compound  space group  theory  result
Cs$_{2}$Al$_{2}$Sb$_{2}$S  C2/m, monoclinic  PBEsol  volume of the conventional unit cell 462.1 Å³; number of formula units Z 2
K$_{2}$GeSeTe  P2$_{1}$/m, monoclinic  r2SCAN  unit cell volume (Z = 2) 364.6 Å³; volume per atom 36.46 Å³
Cu3 Dy1 Ga2  P6/mmm, #191  r2SCAN  conventional cell volume (6 atoms) 93.30 Å³; volume per atom 15.55 Å³
ScGaAl2O6  P-3m1  PET-MAD-S 1.6 (machine-learned potential)  unit cell volume 99.43 Å³; number of formula units Z 1
Cs2TlSrBr5  C2  r2SCAN  unit cell volume (Z = 4) 1515 Å³
V$_{2}$Ni$_{2}$PtPd  Pmm2, orthorhombic  r2SCAN  unit cell volume 76.51 Å³; number of atoms in the cell 6; volume per atom 12.75 Å³
CsPb7  R-3m  PBEsol  unit-cell volume (hexagonal axes) 1707 Å³; number of formula units Z 6; volume per atom 35.57 Å³
Rb$_{7}$NbBi$_{2}$Sb$_{2}$  P2$_{1}$, monoclinic  r2SCAN+rVV10  cell volume V 1028 Å³; number of atoms in the cell 24; volume per atom 42.84 Å³